Compound, Case, Method, γ [mJ/(mol K²)], expt.
hexagonal close-packed Rh, P = 8 GPa, PBEsol+DMFT, 4.458, "Rh (fcc, Fm-3m) at ambient pressure: Sommerfeld coefficient 4.9 mJ/(mol K²)"